amorphous N₅₇.₁₄Si₄₂.₈₆, Au interstitial defect, average over sites; r2SCAN (remark: the same calculation in HSE06 failed its lab check in oxides; a learned potential made the glass); charge-state transition level (+2/+1) referenced to the VBM -0.47 eV; charge-state transition level (+1/0) referenced to the VBM 1.84 eV; charge-state transition level (0/-1) referenced to the VBM 1.38 eV; charge-state transition level (+1/-1) referenced to the VBM 1.61 eV
4H-silicon carbide, P–C complex (P_C–Cᵢ); r2SCAN; charge-state transition level (+2/+1) referenced to the VBM 0.86 eV